Computed values

Formula, Space group, Method, Unit cell volume [Å³], Number of atoms in the cell
Sc4CO, "Imma, No. 74", r2SCAN meta-GGA, 392.2, 24
ordered KTa0.5Nb0.5Se3, "P4/mmm, No. 123", DFT-LDA, 251.9, 10